| crystal | space group | functional | result |
|---|---|---|---|
| Sr2MgIr4Sb3 | P-4m2 | r²SCAN | Sr-4d N(EF) per eV per Sr atom 0.55; Ir-5d N(EF) per eV per Ir atom 0.70; Sb-5s N(EF) per eV per Sb atom 0.029; Sb-5p N(EF) per eV per Sb atom 0.60 |
| Ir3RuSi2 | Pmc21 | r²SCAN | Ru-4d N(EF) per eV per Ru atom 0.72; Ir-5d N(EF) per eV per Ir atom 0.40; Si-3p N(EF) per eV per Si atom 0.11 |
| Se19Ti20 | P1 | r²SCAN | Ti-3d N(EF) per eV per Ti atom 0.52; Se-4p N(EF) per eV per Se atom 0.043 |
| HfRh4 | I4/m | r²SCAN | Hf-5d N(EF) per eV per Hf atom 0.21; Rh-4d N(EF) per eV per Rh atom 0.80 |
| CuRh2Y3 | P-3m1 | r²SCAN | Y-4d N(EF) per eV per Y atom 0.50; Rh-4d N(EF) per eV per Rh atom 0.27; Cu-3d N(EF) per eV per Cu atom 0.094 |
| Ag2Br4Na | Imma | r²SCAN+rVV10 | Ag-4d N(EF) per eV per Ag atom 0.65; Br-4p N(EF) per eV per Br atom 0.68 |
| Mn4O7F | P21 | r²SCAN+U | Mn-3d N(EF) per eV per Mn atom 0.12; O-2p N(EF) per eV per O atom 0.052; F-2p N(EF) per eV per F atom 0.026 |
| CeNa5O4 | C2/m | r²SCAN+U | Ce-5d N(EF) per eV per Ce atom 0.008; Ce-4f N(EF) per eV per Ce atom 0.050; O-2p N(EF) per eV per O atom 0.019 |
| GaLaMg2Sn | I4mm | r²SCAN | La-5d N(EF) per eV per La atom 1.43; La-4f N(EF) per eV per La atom 0.13; Ga-4s N(EF) per eV per Ga atom 0.11; Ga-4p N(EF) per eV per Ga atom 0.49; Sn-5s N(EF) per eV per Sn atom 0.094; Sn-5p N(EF) per eV per Sn atom 0.34 |
| La2Ni5Pt5 | Pmmm | r²SCAN | La-5d N(EF) per eV per La atom 0.22; La-4f N(EF) per eV per La atom 0.044; Ni-3d N(EF) per eV per Ni atom 0.87; Pt-5d N(EF) per eV per Pt atom 0.37 |
| Sb5Sr3 | P-1 | r²SCAN+rVV10 | Sr-4d N(EF) per eV per Sr atom 0.13; Sb-5s N(EF) per eV per Sb atom 0.030; Sb-5p N(EF) per eV per Sb atom 0.41 |
| ORhSc3 | Cmcm | r²SCAN | Sc-3d N(EF) per eV per Sc atom 0.94; Rh-4d N(EF) per eV per Rh atom 0.48; O-2p N(EF) per eV per O atom 0.038 |
| BiY2 | Pnma | r²SCAN+rVV10 | Y-4d N(EF) per eV per Y atom 0.62; Bi-6s N(EF) per eV per Bi atom 0.010; Bi-6p N(EF) per eV per Bi atom 0.082 |
| O8W3 | Cmmm | r²SCAN+U | W-5d N(EF) per eV per W atom 0.20; O-2p N(EF) per eV per O atom 0.021 |
| NaCuSe3 | C2/c | r²SCAN | Cu-3d N(EF) per eV per Cu atom 0.22; Se-4p N(EF) per eV per Se atom 0.38 |
| TaTe3 | P21/m | r²SCAN+rVV10 | Ta-5d N(EF) per eV per Ta atom 0.45; Te-5s N(EF) per eV per Te atom 0.010; Te-5p N(EF) per eV per Te atom 0.18 |